DFT results

cubic Na2WO4 by r2SCAN → electronic permittivity behind the polarons 2.73, static permittivity behind the polarons 5.6, mean energy of the longitudinal polar phonons 53 meV
Pd2TiTe2 [No. 122] by perturbation theory for the dielectric response (r2SCAN) → electronic permittivity behind the polarons 18.71
2H-PbI2 by perturbation theory for the dielectric response (r2SCAN) → electronic permittivity behind the polarons 5.66
CaY2Te4 [Fd-3m] by perturbation theory for the dielectric response (r2SCAN) → electronic permittivity behind the polarons 6.03